According to rev-vdW-DF2, a sheet of PbAt$_{2}$ (No. 166) (2-layer stack) has a cleavage energy of 0.21 J/m².